## Ru$_{2}$PtCuAl$_{2}$ in C2, No. 5
AM05 results
volume per atom: 13 Å3/atom